First-principles data

hexagonal YAlSi (P$\bar{6}$m2) by DFT (PBEsol) => minimum eigenvalue of the electron-phonon resistivity tensor ρ$_e$-ph at 300 K 22.82 uOhm cm, ratio of the resistivity along the least conductive direction to that along the most conductive 1.16, phonon contribution to the electrical resistivity at 77 K (Ziman formula) 3.15 uOhm cm, temperature coefficient of the phonon-limited resistivity at 300 K 0.39 % per K, Drude scattering time τ at 300 K 43.4 fs, unscreened plasma energy ħω_p calculated with the PBEsol functional 2.17 eV